Calculations on Cu3Sn (space group Cmcm) with r²SCAN yield a unit cell volume (64 atoms) of 897.9 Å³. With r²SCAN, we obtain for lithium nitridoferrate(III) (space group I-42d) a unit cell volume of 216.2 Å³, a number of atoms in the cell of 24 and a volume per atom of 9.010 Å³. Calculations on LaPtPO (space group P21/m) with r²SCAN+rVV10 yield a unit cell volume (16 atoms) of 293.9 Å³ and a volume per atom of 18.37 Å³. With PBE+U, we obtain for MgVFeO4 (space group Cmcm) a unit cell volume (28 atoms) of 333.5 Å³. With rVV10, we obtain for thallium gallium ditelluride (space group I4/mcm) a unit cell volume of 516.8 Å³ and a number of formula units Z of 4. With GGA-PBEsol, we obtain for Sc2AlGa (space group Fm-3m) a unit cell volume of 294.5 Å³ and a number of formula units Z of 4. With r²SCAN+rVV10, we obtain for Rb3La2PuSe6 (space group C2/m) a unit cell volume of 792.2 Å³, a number of atoms in the cell of 24 and a volume per atom of 33.01 Å³. Calculations on Ga3InO6 (space group Cm) with MACE-MPA-0 (machine-learned potential) yield a unit cell volume (20 atoms) of 237.5 Å³. With rev-vdW-DF2, we obtain for platinum(IV) sulfide (space group P63mc) a unit cell volume of 115.1 Å³ and a number of atoms in the cell of 6. Calculations on Bi3SbS6 (space group R-3m) with optB86b-vdW yield a unit cell volume (hexagonal axes, 60 atoms) of 1536 Å³. Calculations on AlGaF6 (space group P4/mmm) with PET-MAD-S 1.6 (machine-learned potential) yield a unit cell volume (8 atoms) of 99.76 Å³. With MACE-MPA-0 (machine-learned potential), we obtain for Ba3GeO (space group Pm-3m) a unit cell volume of 157.2 Å³ and a number of formula units Z of 1. With r²SCAN+rVV10, we obtain for Ag4NiTe4 (space group Pca21) a unit cell volume (72 atoms) of 1606 Å³. Calculations on NiCr2SnO6 (space group R3) with rigid-ion Morse (force field) yield a unit cell volume (hexagonal axes) of 314.5 Å³ and a number of atoms in the cell of 30. Calculations on CaPdGe (space group P63/mmc) with GAM (remark: doubtful: it relaxed to a cell whose proportions differ from the given one's by over 8%) yield a unit cell volume of 126.4 Å³ and a number of atoms in the cell of 6. Calculations on SrAl2Cm2O7 (space group I4/mmm) with r²SCAN yield a unit cell volume of 277.7 Å³ and a number of atoms in the cell of 24. Calculations on In3Al2As5 (space group Imm2) with r²SCAN yield a unit cell volume of 520.8 Å³ and a number of atoms in the cell of 20. With r²SCAN+rVV10, we obtain for NaTlBeI4 (space group P21/m) a unit cell volume (14 atoms) of 489.7 Å³ and a volume per atom of 34.98 Å³. With GGA-PBEsol, we obtain for IrCoCu4Al6 (space group P2/m) a unit cell volume (12 atoms) of 162.4 Å³. With GGA-PBE, we obtain for In5AlAs6 (space group P3m1) a unit cell volume (12 atoms) of 342.8 Å³. With r²SCAN, we obtain for TaNb10 (space group C2/m) a unit cell volume (Z = 2) of 396.4 Å³. With r²SCAN, we obtain for YCuSn (space group P63mc) a unit cell volume of 129.1 Å³, a number of formula units Z of 2 and a volume per atom of 21.51 Å³. Calculations on CaCuBi (space group P63/mmc) with GGA-PBE yield a unit cell volume of 152.3 Å³ and a number of atoms in the cell of 6. Calculations on CaSeO3·6H2O (space group R3) with r²SCAN+rVV10 yield a unit cell volume (hexagonal axes) of 654.1 Å³ and a number of formula units Z of 3. Calculations on NiSnGe (space group F-43m) with r²SCAN yield a unit cell volume (12 atoms) of 212.5 Å³. Calculations on Cs2CuAuI6 (space group I4/mmm) with SOGGA11 yield a unit cell volume (20 atoms) of 1333 Å³. With PBE+D3(BJ), we obtain for MoPBr (space group P63mc) a unit cell volume (Z = 2) of 109.6 Å³. With r²SCAN, we obtain for K5Fe8S10 (space group I4/m) a unit cell volume (46 atoms) of 956.3 Å³ and a volume per atom of 20.79 Å³. With GGA-PBE, we obtain for ZnCNi3 (space group Pm-3m) a unit cell volume of 53.74 Å³, a number of formula units Z of 1 and a volume per atom of 10.75 Å³. Calculations on hcp niobium metal (space group P63/mmc) with GGA-PBEsol yield a unit cell volume (2 atoms) of 35.92 Å³. Calculations on calcium magnesium nitride (space group P-3m1) with HSE yield a unit cell volume of 65.20 Å³, a number of atoms in the cell of 5 and a volume per atom of 13.04 Å³. With r²SCAN, we obtain for BaCu2HfS4 (space group I222) a unit cell volume (Z = 2) of 385.0 Å³ and a volume per atom of 24.06 Å³.